Computed values

[SevenNet-l3i5 (machine-learned potential)] trigonal RuIr₂ (P3̄m1, #164): volume of the conventional unit cell (3 atoms) = 42.99 Å³, volume per atom = 14.33 Å³
[r2SCAN] orthorhombic CdInGaS₄ (Ama2, #40): volume of the conventional unit cell (28 atoms) = 694.7 Å³
[SevenNet-l3i5 (machine-learned potential)] monoclinic Ti₃TaNb (C2/m, #12): volume of the conventional unit cell = 351.5 Å³, number of atoms in the cell = 20, volume per atom = 17.57 Å³
[EAM (force field)] 4H-silver (P6₃/mmc, #194): volume of the conventional unit cell = 68.64 Å³, number of atoms in the cell = 4, volume per atom = 17.16 Å³
[r2SCAN] orthorhombic La₄PdCu₃ (Pmm2, #25): volume of the conventional unit cell (Z = 1) = 202.2 Å³
[r2SCAN] Ta5W17GeSb (I4/mmm): volume of the conventional unit cell (96 atoms) = 1619 Å³
[r2SCAN] monoclinic SrCa₂In₂N₄ (P2₁/m, #11): volume of the conventional unit cell (72 atoms) = 1228 Å³
[r²SCAN-L] SnS (P4/nmm) (remark: doubtful: it relaxed to a cell whose proportions differ from the given one's by over 8%): volume of the conventional unit cell = 105.8 Å³, number of formula units Z = 2
[r²SCAN+rVV10] tetragonal CsAgBr₃ (I4/mmm, #139): volume of the conventional unit cell (Z = 4) = 622.6 Å³, volume per atom = 31.13 Å³
[r2SCAN] rhombohedral GaAlN₂ (R3̄m, #166): volume of the conventional unit cell (hexagonal axes, 12 atoms) = 105.9 Å³, volume per atom = 8.823 Å³
[r2SCAN] monoclinic Li₃Ce₂MnSe₆ (C2/m, #12): volume of the conventional unit cell = 555.8 Å³, number of formula units Z = 2
[LDA] tetragonal ZrAg₂In₄ (P4/mmm, #123): volume of the conventional unit cell (7 atoms) = 145.6 Å³
[r²SCAN+rVV10] orthorhombic Cs₃(O₂)₂ (Fdd2, #43): volume of the conventional unit cell (Z = 8) = 1315 Å³, volume per atom = 23.48 Å³
[r2SCAN] hexagonal ScCo₃C₂ (P6/mmm, #191): volume of the conventional unit cell (Z = 1) = 57.18 Å³, volume per atom = 9.530 Å³
[r2SCAN] Pd7In (Fm-3m): volume of the conventional unit cell = 492.8 Å³, number of atoms in the cell = 32
[PBEsol] orthorhombic AlCu₃ (Pmmm, #47): volume of the conventional unit cell = 48.33 Å³, number of atoms in the cell = 4